V2ReRu intermetallic (P4/mmm, #123) by r²SCAN → cell volume V (4 atoms) 54.40 Å³
Ti2NbCu2Zn2 intermetallic (C2/m, #12) by r²SCAN → unit cell volume (Z = 2) 203.7 Å³
YGa intermetallic (Cmcm, #63) by PBEsol (remark: doubtful: it relaxed to a cell whose proportions differ from the given one's by over 8%) → volume of the conventional unit cell 185.2 Å³, number of formula units Z 4
Sr6Se3TeS2 (C2/m, #12) by HSE06 → volume of the unit cell (Z = 2) 739.6 Å³
rubidium lithium hafnium telluride (Rb7LiHf22Te48) (P1, #1) by r2SCAN+rVV10 → unit cell volume 2636 Å³, number of formula units Z 1
ordered Zr1.5Ti0.5N (Amm2, #38) by PET-OMat-S (machine-learned potential) → volume of the unit cell 183.0 Å³, number of atoms in the cell 12
CsRb2ScF6 (Fm-3m) by SevenNet-0 (machine-learned potential) → volume of the unit cell (40 atoms) 907.7 Å³
Nb5Hf intermetallic (C2/m, #12) by PBEsol → volume of the unit cell 217.2 Å³, number of atoms in the cell 12
Ga4PN3 (R3m, #160) by r²SCAN → unit cell volume (hexagonal axes, 24 atoms) 320.0 Å³
Mg3BeS3Se (R3m, #160) by LDA → volume of the conventional unit cell (hexagonal axes) 493.4 Å³, number of atoms in the cell 24, volume per atom 20.56 Å³
gallium hafnium fluoride (GaHfF7) (Cmme, #67) by r²SCAN → cell volume (Z = 4) 425.5 Å³, volume per atom 11.82 Å³
samarium ruthenium iron boride (Sm3Ru4Fe4B6) (Fmmm, #69) by PBE → unit cell volume (Z = 4) 884.7 Å³
strontium cobalt boride (SrCo2B2) (Fddd, #70) by PET-OMat-S (machine-learned potential) → unit-cell volume 522.2 Å³, number of formula units Z 8
ordered Hg0.25Zn0.75Te (Pmm2, #25) by PBEsol → unit cell volume (8 atoms) 234.5 Å³
CaAuZn2Sn (I4mm) by MACE-MPA-0 (machine-learned potential) → conventional cell volume 220.1 Å³, number of formula units Z 2
promethium cadmium fluoride (PmCd2F7) (P63/mmc, #194) by r2SCAN+rVV10 → unit cell volume (20 atoms) 257.2 Å³
gallium tribromide (P21/c, #14) by r²SCAN → unit-cell volume (Z = 4) 558.2 Å³, volume per atom 34.89 Å³
titanium lutetium aluminum oxide (TiLuAl2O6) (P4/mmm, #123) by SevenNet-0 (machine-learned potential) → unit cell volume (10 atoms) 96.24 Å³
Ge2Pb5C (Pmm2, #25) by r²SCAN → cell volume V (Z = 1) 221.2 Å³
silica (P213, #198) by SevenNet-l3i5+D3(BJ) (machine-learned potential) → unit cell volume 350.4 Å³, number of atoms in the cell 24
ordered Ta0.5Nb0.5P2 (P1, #1) by HSE06 → unit cell volume (6 atoms) 94.33 Å³
titanium tantalum oxide (TiTaO4) (Pmn21, #31) by r²SCAN → unit cell volume (Z = 2) 135.1 Å³, volume per atom 11.26 Å³
iridium monoboride (P4/nmm, #129) by r²SCAN → unit cell volume 42.74 Å³, number of formula units Z 2
RaInPbH (Pmn21) by r2SCAN+rVV10 → unit cell volume 229.4 Å³, number of atoms in the cell 8
Hf2Te3 (P63/mmc) by rev-vdW-DF2 → unit cell volume (10 atoms) 268.5 Å³, volume per atom 26.85 Å³
MnZnO2 (P-4m2) by r2SCAN+rVV10 → conventional cell volume (Z = 1) 49.69 Å³
Al2RuPd intermetallic (Fm-3m, #225) by PBEsol → unit cell volume 215.1 Å³, number of formula units Z 4
LaCN2Cl (P21/m, #11) by PET-MAD-S 1.6 (machine-learned potential) → conventional cell volume (10 atoms) 160.8 Å³, volume per atom 16.08 Å³
Ta2ReTc intermetallic (Fm-3m, #225) by r²SCAN → unit cell volume (Z = 4) 257.1 Å³
CaMgScAg3 intermetallic (I4/mmm, #139) by PET-OMAD-S (machine-learned potential) → unit-cell volume (24 atoms) 490.9 Å³
WMo2 intermetallic (P-3m1, #164) by PBEsol → unit cell volume (3 atoms) 46.39 Å³
open-framework silicon (Si24) by r²SCAN → volume of the conventional unit cell (24 atoms) 520.9 Å³, volume per atom 21.70 Å³